DFT results

Formula & Space group & System & Theory & Computed band gap [eV] \\
\hline
CrVO4-type TlPO4 & - & - & hybrid DFT (HSE06) & 2.56 \\
cesium lanthanum plutonium sulfide Cs3La2PuS6 & C2/m & - & r2SCAN+rVV10 & 1.02 \\
rubidium tungsten oxide Rb4WO5 & I4 & - & DD-PBE0 & 5.96 \\
K4ThO4 & C2/m & - & hybrid DFT (HSE06) & 2.59 \\
HgIn4As4Se & R3m & - & HSE06+D3 & 0.44 \\
sodium palladium plutonium sulfide NaPdPu2S4 & Cmcm & - & DFT (r2SCAN) & 0.00 \\
TeSeO4 & Cc & - & GW (G0W0 from r2SCAN) & 4.82 \\
strontium zinc nitride Sr2ZnN2 & I4/mmm & - & hybrid DFT (HSE06) & 1.67 \\
Ca3LaRhO6 & R-3c & - & hybrid DFT (HSE06) & 3.80 \\
Na15Pb4 intermetallic & I-43d & - & hybrid DFT (HSE06) & 0.00 \\
Fe2CoSn intermetallic & F-43m & - & revTPSS & 0.00 \\
cesium rubidium gold iodide CsRbAuI & R3m & - & hybrid DFT (HSE06) & 3.42 \\
niobium vanadium germanide Nb4VGe & Amm2 & - & hybrid DFT (HSE06) & 0.00 \\
magnesium iridium gallium germanide Mg3IrGa3Ge2 & P-62m & - & hybrid DFT (HSE06) & 0.00 \\
calcium magnesium oxide Ca2MgO3 & Immm & (100)-oriented surface, film 9.7 angstroms in thickness & MS-PBEl & 2.28 \\
radium actinium niobium oxide Ra2AcNbO6 & C2/m & - & hybrid DFT (HSE06) & 4.47 \\